Within HSE, Hf4Au4InGa3 in P-43m (at 4 GPa) is found to have a lowest optical phonon at the zone centre (negative if imaginary) of 87.18 cm⁻¹.